* CaZrSi2O7 [C2], Al on Si's site, in the growth that favours it most: r2SCAN with HSE06 band edges formation energy with Fermi level in mid gap 0.29 eV
* Fm-3m ErSb(100) on Immm RbO(001): r2SCAN+rVV10 with HSE06 band edges (remark: this method failed a lab check: a barrier's change between two metals on one substrate; 4f levels left out) electron barrier 2.66 eV, hole barrier 0.84 eV
* cubic AuPdTi₂ [Fm3̄m]: HSE12s lowest optical phonon at the zone centre (negative if imaginary) -84.53 cm⁻¹
* monoclinic AgAs₂ [P2₁/c], holes: r2SCAN + SOC (remark: The undoped crystal's own electrons and holes change the coefficient by 10 μV/K or more up to 10¹⁸ per cm³ at 600 K and up to 10¹⁹ at 900 K, and the second set's often at heavier doping and lower temperature too. Those values, of which some even have their sign reversed, hang on the gap, and on giving electrons and holes the same relaxation time. r2SCAN usually makes a gap too narrow. HSE06 gives these bands a gap of 0.95 eV) Seebeck coefficient at 900 K (doping 1e+18 per cm³) -54 μV/K, Seebeck coefficient at 900 K (doping 1e+19 per cm³) 313 μV/K, Seebeck coefficient at 900 K (doping 1e+20 per cm³) 297 μV/K, Seebeck coefficient at 900 K (doping 1e+21 per cm³) 130 μV/K
* hexagonal Bi₅MnNd₃ [P6₃/mcm]: r2SCAN+rVV10 (remark: metallic, and in good metals electrons carry most of the heat) bulk over shear modulus 3.22, longitudinal sound speed 2.92 km/s, transverse sound speed 1.37 km/s, mean sound speed 1.54 km/s, Debye temperature 150 K, minimum lattice thermal conductivity 0.34 W/(m K)
* orthorhombic AuAgMg [Imm2]: DFT-r2SCAN permittivity at 633 nm (ε1) -20, permittivity at 633 nm (ε2) 4.9
* tetragonal Ga₂TeSe₂ [I4₁md], Se vacancy defect: DD-RSH-CAM transition level above valence band (+2/0) 0.70 eV, transition level below conduction band (+2/0) 2.25 eV, transition level above valence band (0/-1) 2.08 eV, transition level below conduction band (0/-1) 0.87 eV, transition level above valence band (-1/-2) 2.11 eV, transition level below conduction band (-1/-2) 0.84 eV
* tetragonal Sn₄IrRh₃La₂ [P4̄m2]: DFT-r2SCAN nearest neighbours (Rh–Sn) 2.59 Å, nearest neighbours (Ir–Sn) 2.64 Å, nearest neighbours (La–Sn) 3.43 Å